DFT results

DFT-HSE06 predicts that GaSe2 (space group P-1) has a calculated VBM–CBM gap of 1.43 eV. DFT-r2SCAN predicts that CdPt5As (space group P4/mmm) has a calculated VBM–CBM gap of 0.00 eV. the study of a defect (r2SCAN+rVV10, against HSE06's band edges, with one trapped carrier's self-interaction removed) predicts that germanium substituting for arsenic in Al5As3S3 (space group P2_1) has a mid-gap defect formation energy in the most favourable chemical-potential limit of 0.84 eV. r2SCAN+rVV10 predicts that a neutral sulfur-site vacancy in Zn3TeS2 (space group Cc) has a ΔM_tot per vacancy of 0.00 μB.